First-principles data

SrScAgSSe2 [Cmcm]
functional: PBEsol
bulk modulus B: 59 GPa

Cs2VO(P2O7) [Pnma]
functional: r2SCAN+U shifted to the HSE06 gap
refractive index n_a at 589 nm: 1.68
refractive index along the b axis at 589 nm: 1.59
refractive index for 589 nm light polarised parallel to the c-axis: 1.61

Hf2MnAl3 [P63/mmc]
functional: r2SCAN
volume dependence of the magnetic moment, ∂ln m/∂ln V: 0.89
inverse volume compressibility: 121 GPa

CoBO3 [P-1]
functional: r2SCAN+U
modulus of the boron nuclear quadrupole coupling e²Qq/h: 2.70 MHz
max. NQR freq. (B): 1.35 MHz

Li3SbO4 [P2/c], interstitial H, in the growth that favours it most
functional: r2SCAN with HSE06 band edges
E_f(q = +1, E_F = E_VBM): -2.13 eV
E_f(q = -1, E_F = E_VBM): 6.82 eV

TlZrS2Cl [P21/m]
functional: PBEsol
ΔE_f: -1.4 eV/atom

P63/mmc AuSn(10-10) on I4/mmm Sr3Ti2O7(001)
functional: r2SCAN+rVV10
remark: this method failed a lab check: work of separation
interface separation energy: 0.75 J/m^2

CaZr2SeO8 [Cmmm]
functional: HSE06
lowest optical phonon frequency at Γ (imaginary shown as negative): 96.14 cm^-1